formula	space group	system	theory	remark	result
InAlN<sub>2</sub>	#156	-3.6% biaxial strain in the (10-10) plane, other dimensions held	PBE	-	strain-induced change in total energy 42.68 meV/atom; mean in-plane stress σ<sub>∥</sub> (positive = tensile) -15.31 GPa
zinc-blende SiGe	-	+1% biaxial strain in the (001) plane, other dimensions held	Tersoff (force field)	-	strain-induced change in total energy 2.605 meV/atom; mean in-plane stress σ<sub>∥</sub> (positive = tensile) 1.921 GPa
orthorhombic silicon(IV) sulfide	-	+1.2% biaxial strain in the (100) plane	LDA	-	strain-induced change in total energy 1.664 meV/atom; mean in-plane stress σ<sub>∥</sub> (positive = tensile) 0.972 GPa
dimagnesium silicide	#225	+1.6% uniaxial strain along [111]	PET-MAD-S 1.6 (machine-learned potential)	-	strain-induced change in total energy 1.907 meV/atom; tension-positive uniaxial stress 1.754 GPa
elemental gallium	#64	+1% uniaxial strain along [100]	PBE	doubtful	strain-induced change in total energy 0.466 meV/atom
TiSiC<sub>2</sub>	#156	+2.25% uniaxial strain along [11-20]	LDA	-	strain-induced change in total energy 4.216 meV/atom; tension-positive uniaxial stress 5.197 GPa
monoclinic hafnium(IV) oxide	#14	-1.2% biaxial strain in the (001) plane	PBEsol	-	strain-induced change in total energy 4.716 meV/atom; mean in-plane stress σ<sub>∥</sub> (positive = tensile) -5.431 GPa
InAlO3	R3m	-2.4% biaxial strain in the (0001) plane	PBE	-	strain-induced change in total energy 15.25 meV/atom; mean in-plane stress σ<sub>∥</sub> (positive = tensile) -8.966 GPa
O3-sodium cobalt oxide	-	+2.4% uniaxial strain along [1-100], other dimensions held	PBEsol	-	strain-induced change in total energy 5.287 meV/atom; tension-positive uniaxial stress 7.553 GPa
NaAg2	Fd-3m	+1.5% biaxial strain in the (001) plane	MACE-MPA-0 (machine-learned potential)	-	strain-induced change in total energy 1.709 meV/atom; mean in-plane stress σ<sub>∥</sub> (positive = tensile) 0.810 GPa
cubic antiperovskite Ca<sub>3</sub>NSb	-	+3.6% uniaxial strain along [001]	PBE+D3	-	strain-induced change in total energy 10.56 meV/atom; tension-positive uniaxial stress 3.973 GPa
Mo	Im-3m	+4.5% shear strain between [110] and [001]	PET-OMAD-S (machine-learned potential)	-	strain-induced change in total energy 7.500 meV/atom; shear stress τ 3.503 GPa
wurtzite gallium mononitride	#186	+1.5% biaxial strain in the (0001) plane	GFN1-xTB (tight binding)	-	strain-induced change in total energy 3.810 meV/atom; mean in-plane stress σ<sub>∥</sub> (positive = tensile) 3.059 GPa
MgZn<sub>3</sub>O<sub>4</sub>	#156	-0.5% biaxial strain in the (11-20) plane	rigid-ion Morse (force field)	-	strain-induced change in total energy 0.260 meV/atom; mean in-plane stress σ<sub>∥</sub> (positive = tensile) -0.693 GPa
zinc-blende ZnS	#216	-1.2% biaxial strain in the (001) plane	SevenNet-0 (machine-learned potential)	-	strain-induced change in total energy 1.638 meV/atom; mean in-plane stress σ<sub>∥</sub> (positive = tensile) -1.080 GPa
TiSi<sub>2</sub>C<sub>3</sub>	#119	+0.5% biaxial strain in the (001) plane	PET-OMAD-S (machine-learned potential)	-	strain-induced change in total energy 0.565 meV/atom; mean in-plane stress σ<sub>∥</sub> (positive = tensile) 1.604 GPa